Simulation summary

Crystal & Symmetry & Case & Functional & Calculated least direct gap [eV] \\
\hline
K$_{2}$Mn(SeO$_{4}$)$_{2}$·2H$_{2}$O & P$\bar{1}$ & - & HSE06 hybrid DFT & 4.22 \\
gamma-Ge$_{3}$N$_{4}$ & - & r²SCAN-relaxed geometry & HSE06 with spin-orbit coupling & 3.47 \\